Simulation summary

BaLa2Cr2O7 (space group I4/mmm), at a temperature of 300 K; r2SCAN+U; lattice thermal conductivity: 7.2 W/(m K); isotopically pure lattice thermal conductivity: 7.2 W/(m K); lattice thermal conductivity in 100 nm grains: 4.2 W/(m K); lattice thermal diffusivity: 2.8 mm²/s; isochoric heat capacity: 2.56 MJ/(m³ K); heat capacity weighted anharmonic linewidth percent of frequency: 2.0
Zn2TiSnO6 (space group R3), lattice parameters set to Zn2TiGeO6 values; N12; theoretical band gap: 2.97 eV
Y2TiCoSi2 (space group P-4m2); PET-OMat-S (machine-learned potential); bulk modulus: 98 GPa
PtPo7O16 (space group C2); HSE06; theoretical band gap: 3.02 eV